First-principles data

- orthorhombic Fe3Pd2Pt [Cmmm]: PBEsol with spin-orbit coupling in second variation orbital magnetic moment of the most magnetic atom (PBEsol) 0.068 μB